DFT results

Formula  Symmetry  Case  Functional  Remark  Result
tetragonal CoNi5Si3  I-4m2, tetragonal  -  r2SCAN  -  lowest optical phonon frequency at Γ (imaginary shown as negative) 130.9 cm^-1
orthorhombic CsCuZrSe3  Cmcm, orthorhombic  -  r²SCAN+rVV10  -  elastic stiffness C44 19.5 GPa; elastic stiffness C55 27.9 GPa; elastic stiffness C66 20.7 GPa
orthorhombic In5Te  Cmmm, orthorhombic  -  r2SCAN  -  bare conduction-electron plasma energy Ep 4.99 eV; smallest principal Drude plasma energy ħω_p 4.59 eV; lowest plasmon excitation energy 11.49 eV; plasmonic figure of merit −ε′/ε″ at 633 nm 0.89; total solar absorptance of an opaque surface 23 %; luminous transmittance T_lum for a 10 nm thin film 13 %
VMn2Co5  I4/mmm  -  r2SCAN  -  ε2^inter(3 eV) 20; ε2^inter(5 eV) 6.4
trigonal Ba3LaFe2O9  P-3m1, trigonal  -  r²SCAN+U  metallic, and in good metals electrons carry most of the heat  B/G 1.88; P-wave velocity VP 5.61 km s⁻¹; shear-wave speed cs 3.13 km s⁻¹; average acoustic velocity 3.49 km s⁻¹; Debye temperature TD 429 K; minimum lattice thermal conductivity 1.1 W m-1 K-1
Li5GaS4  P21/m  holes  HSE06 + SOC  -  maximum power factor divided by relaxation time at 300 K 6.1 ×10¹⁰ W/(m K² s); maximum power factor divided by relaxation time at 600 K 15 ×10¹⁰ W/(m K² s); maximum power factor divided by relaxation time at 900 K 28 ×10¹⁰ W/(m K² s)
(101)-oriented monoclinic LaNdRhIrO6 surface  P21, monoclinic  -  r2SCAN  4f levels left out  surface ionization potential 3.49 eV
tetragonal ordered Hg0.25Cd0.75Se  P-4m2, tetragonal  -  r²SCAN+rVV10  -  κph,a (300 K, r2SCAN BTE) 0.97 W m-1 K-1; BTE-calculated b-direction phonon thermal conductivity κph at 300 K in r2SCAN 0.97 W m-1 K-1; κL along c at 300 K (r2SCAN-BTE) 0.62 W m-1 K-1; phonon MFP at 50% of cumulative κL at 300 K from the Boltzmann transport equation with r2SCAN 6.6 nm; isotopically pure average lattice thermal conductivity at 300 K (r2SCAN, BTE) 0.86 W m-1 K-1; relative weight of four-phonon processes in the scattering of heat-conducting phonons at 300 K from r2SCAN with van der Waals interactions 36 %